First-principles data

Within DFT-HSE06, monoclinic BaGa₄O₇ (C2/c, No. 15) is found to have a unit cell volume (Z = 4) of 722.9 Å³ and a volume per atom of 15.06 Å³.

Within PET-OMat-S (machine-learned potential), monoclinic RuCoNi₂Si₈ (P2/m, No. 10) is found to have a unit cell volume of 164.3 Å³ and a number of atoms in the cell of 12.

Within r2SCAN+SOC, monoclinic YScAg₄ (C2/m, No. 12) is found to have a unit cell volume of 238.6 Å³, a number of formula units Z of 2 and a volume per atom of 19.89 Å³.

Within DFT-r2SCAN, cubic LuNi₄Sn (F-43m, No. 216) is found to have a unit cell volume of 332.9 Å³ and a number of formula units Z of 4.

ZnS (Pm-3m) was studied in DFT-HSE06, where its unit cell volume equals 32.00 Å³, its number of atoms in the cell equals 2 and its volume per atom equals 16.00 Å³.

IrBe (Pm-3m) was studied in DFT-r2SCAN, where its unit cell volume (2 atoms) equals 21.58 Å³.

monoclinic ordered PdGe₀.₁₂₅Si₀.₈₇₅ (Pm, No. 6) was studied in DFT-PBE, where its unit cell volume equals 243.8 Å³, its number of atoms in the cell equals 16 and its volume per atom equals 15.24 Å³.

trigonal CuIn₃ (P3m1, No. 156) was studied in PET-MAD-S 1.6 (machine-learned potential), where its unit cell volume equals 263.0 Å³, its number of atoms in the cell equals 12 and its volume per atom equals 21.91 Å³.

C51S (R3) was studied in DFT-HSE06, where its unit cell volume (hexagonal axes) equals 897.0 Å³ and its number of atoms in the cell equals 156.

Within DFT-r2SCAN, rhombohedral Co₃V₃O₈ (R-3m, No. 166) is found to have a unit cell volume (hexagonal axes, Z = 3) of 434.7 Å³.

Within DFT-PBEsol, monoclinic Fe₃S₄ (triiron tetrasulfide) (C2/m, No. 12) is found to have a unit cell volume (Z = 2) of 175.6 Å³ and a volume per atom of 12.54 Å³.

Within DFT-PBE, monoclinic Sn₂HfSiO₈ (C2, No. 5) is found to have a unit cell volume of 500.8 Å³ and a number of atoms in the cell of 24.